r2SCAN+D3(BJ) run on Pt₄S₃Se₅ (P3m1, No. 156), P3m1-type order, 12% pairs of dissimilar atoms finished: E − E(P3m1 order, 25% unlike pairs) = 0.495 meV atom⁻¹